Simulation summary

r2SCAN meta-GGA gives La₂B₃Br (P6̄m2) an ε2 at 3 eV excluding the intraband (Drude) term of 8.1 and an ε2 at 5 eV excluding the intraband (Drude) term of 5.2.
r2SCAN meta-GGA gives MgTi₂Pt₃ (P4/mmm) an ε2 at 3 eV excluding the intraband (Drude) term of 14 and an ε2 at 5 eV excluding the intraband (Drude) term of 10.
r2SCAN meta-GGA predicts that YNi4ZnGa2 (R-3m) has an ε2 at 3 eV excluding the intraband (Drude) term of 7.5 and an ε2 at 5 eV excluding the intraband (Drude) term of 6.6.
r2SCAN meta-GGA gives Y₂CuZn₅ (Cmcm) an ε2 at 3 eV excluding the intraband (Drude) term of 8.3 and an ε2 at 5 eV excluding the intraband (Drude) term of 7.1.
r2SCAN meta-GGA predicts that ordered CaIn₀.₂₅Ga₀.₇₅ (Pmm2) has an ε2 at 3 eV excluding the intraband (Drude) term of 8.3 and an ε2 at 5 eV excluding the intraband (Drude) term of 5.4.
r2SCAN meta-GGA predicts that HfNbAs₂Te₂ (Imm2) has an ε2 at 3 eV excluding the intraband (Drude) term of 18 and an ε2 at 5 eV excluding the intraband (Drude) term of 13.
r2SCAN meta-GGA gives SrGa (Cmcm) an ε2 at 0.5 eV excluding the intraband (Drude) term of 24, an ε2 at 0.75 eV excluding the intraband (Drude) term of 17, an ε2 at 1 eV excluding the intraband (Drude) term of 14, an ε2 at 1.25 eV excluding the intraband (Drude) term of 18, an ε2 at 1.5 eV excluding the intraband (Drude) term of 18 and an ε2 at 2 eV excluding the intraband (Drude) term of 11.
r2SCAN meta-GGA predicts that Sc₃Ag (Immm) has an ε2 at 3 eV excluding the intraband (Drude) term of 9.0 and an ε2 at 5 eV excluding the intraband (Drude) term of 3.5.
r2SCAN meta-GGA predicts that Mg₆AuSn₂ (Immm) has an ε2 at 3 eV excluding the intraband (Drude) term of 23 and an ε2 at 5 eV excluding the intraband (Drude) term of 4.3.
r2SCAN meta-GGA predicts that RhPtSn₂ (Pmc2₁) has an ε2 at 3 eV excluding the intraband (Drude) term of 14 and an ε2 at 5 eV excluding the intraband (Drude) term of 9.9.
r²SCAN+rVV10 gives PdIrTe₆ (R3̄) an ε2 at 0.5 eV excluding the intraband (Drude) term of 52, an ε2 at 0.75 eV excluding the intraband (Drude) term of 52, an ε2 at 1 eV excluding the intraband (Drude) term of 50, an ε2 at 1.25 eV excluding the intraband (Drude) term of 44, an ε2 at 1.5 eV excluding the intraband (Drude) term of 38 and an ε2 at 2 eV excluding the intraband (Drude) term of 28.
r2SCAN meta-GGA gives LaRhCuGaSn (P4/nmm) an ε2 at 3 eV excluding the intraband (Drude) term of 8.7 and an ε2 at 5 eV excluding the intraband (Drude) term of 6.9.